Calculated properties

Task: estimate the r2SCAN+U result for copper germanate (CuGeO₃) in Cc, no. 9.
Answer: energy of the lowest non-altermagnetic order relative to the lowest altermagnetic order -2.5 meV per magnetic atom

Q: What does r2SCAN+U give for TaV₂O₆ in Pc, no. 7?
A: The energy of the lowest non-altermagnetic order relative to the lowest altermagnetic order is -6.3 meV per magnetic atom.